DFT (PBEsol) predicts that Ni2 V1 [Cmcm] has a unit cell volume (12 atoms) of 133.0 Å³.

PET-OMAD-S (machine-learned potential) predicts that cubic indium(III) phosphide [F$\bar{4}$3m] has a unit cell volume of 203.4 Å³ and a number of formula units Z of 4.

DFT (r2SCAN) predicts that Ir3 Pt4 Rh1 Sc4 Zn4 [P$\bar{4}$3m] has a volume of the conventional unit cell (Z = 1) of 245.4 Å³.

DFT (PBE) predicts that Mo3 Ru4 W1 [P$\bar{6}$m2] has a unit cell volume of 118.6 Å³, a number of formula units Z of 1 and a volume per atom of 14.83 Å³.

PET-MAD-S 1.6 (machine-learned potential) gives CaSnF6 [C2/m] a unit cell volume of 299.4 Å³, a number of formula units Z of 2 and a volume per atom of 18.71 Å³.

r²SCAN+rVV10 predicts that Al1 Co2 Cr1 [I4/mmm] has a unit cell volume (Z = 2) of 90.26 Å³.

DFT (r2SCAN) gives C2 Li1 Sc1 [Immm] a cell volume (Z = 4) of 183.4 Å³.

HSEsol gives C15 NbCr$_2$ [Fd$\bar{3}$m] a conventional cell volume (24 atoms) of 317.5 Å³ and a volume per atom of 13.23 Å³.

DFT (LDA) gives sulphur [C2/m] a conventional cell volume of 79.13 Å³ and a number of atoms in the cell of 4.

r²SCAN+rVV10 gives I12 Li1 Pt1 Sc6 [R$\bar{3}$] a unit cell volume (hexagonal axes) of 1948 Å³, a number of atoms in the cell of 60 and a volume per atom of 32.47 Å³.

DFT (r2SCAN) predicts that Al1 As4 In5 P2 [Pmm2] has a conventional cell volume of 317.9 Å³ and a number of atoms in the cell of 12.

DFT (r2SCAN) gives Li2 S4 Sn1 Sr1 [I$\bar{4}$2m] a unit cell volume of 358.7 Å³ and a number of atoms in the cell of 16.

DFT (PBEsol) predicts that Al4 Mg3 N8 Zn3 [C2] has a volume of the unit cell of 402.5 Å³, a number of formula units Z of 2 and a volume per atom of 11.18 Å³.

DFT (PBE) gives Li1 Mg2 Pd1 [Fm$\bar{3}$m] a unit-cell volume (16 atoms) of 273.0 Å³ and a volume per atom of 17.06 Å³.

hybrid DFT (HSE06) predicts that molybdic oxide [P2$_1$/c] has a volume of the unit cell of 205.3 Å³ and a number of atoms in the cell of 16.

DFT (r2SCAN) gives LaNiRhSnAs [P4/nmm] a conventional cell volume of 193.4 Å³, a number of formula units Z of 2 and a volume per atom of 19.34 Å³.

HSE06+D3 gives NaGaSe2 [Ibam] a unit-cell volume of 362.1 Å³ and a number of atoms in the cell of 16.

DFT (r2SCAN) predicts that In2Ga2SbAs3 [P4mm] has a unit cell volume of 183.8 Å³ and a number of atoms in the cell of 8.

PBE+U predicts that Mn3CdTeO8 [Fdd2] has a unit-cell volume of 1406 Å³ and a number of atoms in the cell of 104.

DFT (r2SCAN) gives Mg1 Ni1 Sr1 Zn2 [Imm2] a unit cell volume of 202.9 Å³ and a number of formula units Z of 2.

DFT (PBEsol) gives Ba1 Br1 P1 Pb1 [Pmm2] a volume of the unit cell of 170.2 Å³, a number of atoms in the cell of 4 and a volume per atom of 42.56 Å³.

SevenNet-l3i5 (machine-learned potential) gives alpha-Al$_4$SiC$_4$ a cell volume of 206.1 Å³ and a number of atoms in the cell of 18.

DFT (r2SCAN) gives Ga2 Ni1 Ru1 Sr1 [I$\bar{4}$m2] a volume of the conventional unit cell of 187.7 Å³, a number of atoms in the cell of 10 and a volume per atom of 18.77 Å³.

MACE-MPA-0 (machine-learned potential) predicts that Cu1 Ge2 Sc2 [C2/m] has a unit cell volume (Z = 4) of 356.9 Å³.